| crystal | space group | theory | result |
|---|---|---|---|
| chalcopyrite As2MgSi | - | PBEsol | cell volume (Z = 4) 374.1 Å³; volume per atom 23.38 Å³ |
| CZr | P63/mmc, hexagonal | MACE-MPA-0 (machine-learned potential) | unit cell volume 51.90 Å³; number of formula units Z 2; volume per atom 12.98 Å³ |
| NaTl2 | I4/mmm, tetragonal | r2SCAN | volume of the unit cell 167.8 Å³; number of atoms in the cell 6 |
| C12H8FN3 | P-1 | r²SCAN+rVV10 | volume of the unit cell (Z = 2) 451.2 Å³ |